DFT results

| Compound | Space group | System | Theory | Result |
|---|---|---|---|---|
| SnAlKSb2 | P3m1, no. 156 | temperature: 300, bands: hse06, carriers: electrons, doping: 19 | perturbation theory (r2SCAN) | electronic permittivity, as AMSET was given it 9.9 |
| SnAu7 | Fm-3m, no. 225 | - | WC | volume 18.0 Å³/atom |